First-principles data

PBEsol+D3(BJ) predicts that alpha-Bi (+1.5% strain along [112̄0], no Poisson relaxation) (remark: doubtful: the k-mesh, or the interpolation on it, may be too coarse) has a density of states within about 0.2 eV of the Fermi level of 0.111 states/eV per atom.